{"compound": "10 nm layer of Ga₂₀In₁₆N₃₆:Ba", "method": "HSE06 multiphonon and radiative capture coefficients in Shockley-Read-Hall statistics", "log10 of the SRH lifetime [s]": -9.45}
{"compound": "15 nm layer of Ga₂₂In₁₄N₃₆:Be", "method": "HSE06 multiphonon and radiative capture in SRH statistics", "log10 of the SRH lifetime [s]": -8.92}
{"compound": "4 nm layer of Ga₁₉In₁₇N₃₆:Sr", "method": "HSE06 multiphonon and radiative capture coefficients in Shockley-Read-Hall statistics", "log10 of the SRH lifetime [s]": -8.47}